Computed values

- BeCu₂GeO₄ (I4̄, no. 82): DFT-r2SCAN unit cell volume 163.2 Å³, number of formula units Z 2
- AuSbF₂ (Cmcm, no. 63): DFT-r2SCAN conventional cell volume 331.0 Å³, number of formula units Z 4
- Ti₂CSb₂ (P6₃/mmc, no. 194): DFT-PBE volume of the unit cell (10 atoms) 204.6 Å³, volume per atom 20.46 Å³
- Lu₅Ni₂Sb (I4/mcm, no. 140): DFT-r2SCAN unit cell volume 715.8 Å³, number of formula units Z 4, volume per atom 22.37 Å³
- SnCdZn₄O₆ (Cm, no. 8): SevenNet-l3i5 (machine-learned potential) cell volume V (Z = 2) 337.8 Å³
- Sn₃SiGe₄ (Amm2, no. 38): GFN1-xTB (tight binding) unit cell volume (16 atoms) 416.0 Å³, volume per atom 26.00 Å³
- LaAlSi (P6₃/mmc, no. 194): DFT-r2SCAN unit cell volume 138.6 Å³, number of atoms in the cell 6, volume per atom 23.10 Å³
- Rb₂IrF₆ (P3̄m1, no. 164): DFT-r2SCAN volume of the unit cell (Z = 1) 146.3 Å³
- Cd₂SiO₄ (Pbam, no. 55): PBE+D3 unit cell volume 154.9 Å³, number of atoms in the cell 14
- SrAu2Zn (R-3m): DFT-HSE06 unit cell volume (hexagonal axes, Z = 3) 287.6 Å³
- Mn2Fe2PdPt5Ni6 (Fmm2): DFT-PBEsol unit cell volume (Z = 4) 809.0 Å³, volume per atom 12.64 Å³
- MgMoRu₂ (P4/mmm, no. 123): PET-OMat-S (machine-learned potential) unit-cell volume (Z = 1) 60.20 Å³